1. Ac2MnNpO8 (space group P-1): r2SCAN meta-GGA energy above the ground-state hull 150 meV/atom, cohesive energy 6.09 eV per atom, density 7.89 g/cm^3, DFT+SOC formation energy -2.997 eV per atom
2. Rb<sub>3</sub>BiP<sub>2</sub>O<sub>8</sub> (space group P-3m1): r2SCAN meta-GGA energy above the ground-state hull 10 meV/atom, cohesive energy 4.69 eV per atom, density 4.61 g/cm^3, DFT+SOC formation energy -2.217 eV per atom
3. CdPbRb<sub>2</sub>Cl<sub>6</sub> (space group Fm-3m): r2SCAN+rVV10 energy above the ground-state hull 56 meV/atom, cohesive energy 3.17 eV per atom, density 3.73 g/cm^3, DFT+SOC formation energy -1.738 eV per atom
4. ZrNp<sub>2</sub>S<sub>6</sub> (space group C2/m): r2SCAN+rVV10 energy above the ground-state hull 88 meV/atom, cohesive energy 5.58 eV per atom, density 5.88 g/cm^3, DFT+SOC formation energy -1.765 eV per atom
5. HgP2 (space group P-3m1): r2SCAN+rVV10 energy above the ground-state hull 43 meV/atom, cohesive energy 2.57 eV per atom, density 6.36 g/cm^3, DFT+SOC formation energy 0.060 eV per atom
6. Ca<sub>2</sub>OBrF (space group C2/m): r2SCAN meta-GGA energy above the ground-state hull 60 meV/atom, cohesive energy 5.05 eV per atom, density 3.31 g/cm^3
7. Pd<sub>3</sub>Li<sub>14</sub>Rb<sub>2</sub>O<sub>14</sub> (space group Immm): r2SCAN meta-GGA energy above the ground-state hull 7 meV/atom, cohesive energy 3.91 eV per atom, density 4.09 g/cm^3
8. VPbBr<sub>4</sub> (space group C2/m): r2SCAN+U+rVV10 energy above the ground-state hull 52 meV/atom, density 5.32 g/cm^3, DFT+SOC formation energy -1.032 eV per atom
9. In<sub>2</sub>ZnS<sub>4</sub> (space group R3m): r2SCAN+rVV10 energy above the ground-state hull 78 meV/atom, cohesive energy 3.51 eV per atom, density 4.42 g/cm^3; vs experimental value: In2ZnS4 ((III)a layered polytype, R3m): density = 4.38 g/cm³
10. Cu3MgO4 (space group Pmm2): r2SCAN meta-GGA energy above the ground-state hull 56 meV/atom, cohesive energy 4.36 eV per atom, density 5.80 g/cm^3
11. PuMnTlBr<sub>6</sub> (space group P-31c): r2SCAN+U+rVV10 energy above the ground-state hull 57 meV/atom, density 5.25 g/cm^3, DFT+SOC formation energy -1.422 eV per atom
12. NaPu4O12 (space group P-1): r2SCAN+U energy above the ground-state hull 149 meV/atom, density 7.13 g/cm^3